First-principles data

## BaMgSn (P6₃/mmc)
r2SCAN meta-GGA results
volume of the conventional unit cell: 425.3 Å³
number of formula units Z: 4

## MgY3O (Pm-3m)
MACE-MPA-0 (machine-learned potential) results
cell volume V: 113.8 Å³
number of atoms in the cell: 5

## RuCuAl (Fmmm)
GGA-PBEsol results
volume of the conventional unit cell: 317.8 Å³
number of atoms in the cell: 24
volume per atom: 13.24 Å³

## PdNiP (P6̄2m)
MACE-MPA-0 (machine-learned potential) results
volume of the conventional unit cell: 114.0 Å³
number of atoms in the cell: 9

## K2PaMoO6 (I4/mmm)
r2SCAN meta-GGA results
cell volume: 287.8 Å³
number of atoms in the cell: 20

## La₄CS₂ (Cmmm)
optB88-vdW results
volume of the conventional unit cell: 387.8 Å³
number of formula units Z: 2
volume per atom: 27.70 Å³

## Mo2Pd5Ir (Amm2)
SevenNet-0 (machine-learned potential) results
unit cell volume: 242.9 Å³
number of formula units Z: 2
volume per atom: 15.18 Å³

## CuZnHgBSe4 (I-4)
r2SCAN meta-GGA results
conventional cell volume: 334.9 Å³
number of atoms in the cell: 16
volume per atom: 20.93 Å³

## Gd₂(CN₂)₃ (C2/m)
r2SCAN meta-GGA results
volume of the conventional unit cell: 290.8 Å³
number of formula units Z: 2

## NaZr2NS2 (P-3m1)
r2SCAN meta-GGA results
unit cell volume: 100.2 Å³
number of formula units Z: 1
volume per atom: 16.70 Å³

## GeSiCSn (R3m)
r²SCAN+rVV10 results
cell volume (hexagonal axes, 24 atoms): 434.7 Å³

## stishovite (SiO₂) (P4₂/mnm)
r2SCAN meta-GGA results
unit cell volume (6 atoms): 46.78 Å³